| formula | symmetry | functional | remark | result |
|---|---|---|---|---|
| BeO(101̄0) (P6₃mc) on a TiO₂(110) (P4₂/mnm) substrate, coincidence cell 3 | - | r2SCAN+rVV10 | - | work of separation 0.442 J/m2; shortest interfacial contact distance 1.65 Å; interface dipole potential step ΔV 0.170 eV |
| TiV₂B₂N | Pmmn, orthorhombic | r2SCAN | - | total magnetic moment per atom 0.00 μ_B/atom |
| Ag₂ZnGeSe₃Te | Amm2, orthorhombic | WC | doubtful: it includes the strain energy of another functional's geometry | heat of formation -0.12 eV/atom |
| Fm-3m Au(100) on Fm-3m PbSe(100), fit 2 | - | r2SCAN+rVV10 | this method failed a lab check: work of separation | work of separation 1.09 J/m2 |
| Fm-3m KF(100) on R3m MoS2(0001) | - | r2SCAN+rVV10 | - | work of separation 0.255 J/m2; shortest interfacial contact distance 3.38 Å; interface dipole potential step ΔV -0.339 eV |
| Ca(BF₄)₂ (calcium tetrafluoroborate) | C2/c, monoclinic | r2SCAN | without LO-TO splitting | maximum zone-center phonon frequency (no LO-TO splitting) 1155 cm-1 |
| Pt(111) (Fm3̄m) on a Zr₃Al₃C₅(0001) (P6₃/mmc) substrate | - | r2SCAN+rVV10 | - | work of separation 4.38 J/m2; shortest interfacial contact distance 2.39 Å; V_CPD 3.06 eV |
| K4Na2BiAs | P-6m2 | r2SCAN+rVV10 shifted to the HSE06 gap | - | refractive index extrapolated to infinite wavelength 2.72; high-frequency dielectric constant 7.41; real part of the complex refractive index at 589 nm 3.45; long-wavelength refractive-index anisotropy 0.128; Δn at 589 nm 0.368; direct optical absorption onset E_onset at 1 μm⁻¹ 0.79 eV |